Compound; Space group; Functional; Average formation energy E_f for a vacancy set [eV]
Co1 Ga5 Ti1; #123; DFT-r2SCAN; 0.06
Ge1 Mo3 Nb4; #229; DFT-r2SCAN; 2.42
YNiSi2; Cmcm; DFT-r2SCAN; 1.80
Fe2CoAl8; C2/m; DFT-r2SCAN; 1.26
C2 Si1 V3; #194; DFT-r2SCAN; 1.05
Al7 Os1 Ru5; #107; DFT-r2SCAN; 1.73
Al1 Ge3 Sr2; #156; DFT-r2SCAN; 0.49
MnRu5Ga4; P4/mmm; DFT-r2SCAN; 0.98
FeSb₃ skutterudite; -; DFT-r2SCAN; 1.93
Fe5Co6Al; Immm; DFT-r2SCAN; 1.92
Al3 Mo1 Sc2; #166; DFT-r2SCAN; 2.37
Cd3 Sc1; #194; DFT-r2SCAN; 1.02